Calculated properties

We ran DFT-r2SCAN on Cu$_{6}$TaNbSe$_{8}$ (copper tantalum niobium selenide) in F$\bar{4}$3m, no. 216 and found that its band center of the strongest IR absorption is 281 cm^-1, its intensity of the strongest infrared line is 200 km/mol, its sum of IR intensities is 421 km/mol and its maximum polar LO phonon wavenumber is 321 cm^-1. When $\mathrm{Te_{Sb}}$ in kermesite (antimony oxysulfide) in P$\bar{1}$, no. 2 (2i site at (0.04, 0.67, 0.13), under the growth conditions most favorable for the defect) is calculated with r2SCAN+rVV10 with HSE06 band edges (remark: further charges may be stable), the defect formation energy of the +1 charge state for E$_{F}$ at the valence band edge is -0.35 eV, the defect formation energy of the 0 charge state for E$_{F}$ at the valence band edge is 1.49 eV and the defect formation energy of the -1 charge state for E$_{F}$ at the valence band edge is 3.43 eV. We ran DFT-r2SCAN on VAu$_{2}$/O-terminated diamond(001) and found that its specific interface energy γ$_{i}$ is -2.52 J/m2. When Sc$_{4}$MnAl$_{3}$ intermetallic in Pmmm, no. 47 is calculated with DFT-r2SCAN, the 3d orbital population per Sc atom (occupied states) is 2.0, the occupied Sc 3d band centre relative to E$_{F}$ is -1.66 eV, the 3d orbital population per Mn atom (occupied states) is 5.5, the occupied Mn 3d band centre relative to E$_{F}$ is -3.10 eV, the 3p orbital population per Al atom (occupied states) is 2.5 and the occupied Al 3p band centre relative to E$_{F}$ is -2.46 eV.